First-principles data

## GaTa₂V₂Se₈ (Imm2, orthorhombic)
r²SCAN results
Weiss temperature: -442 K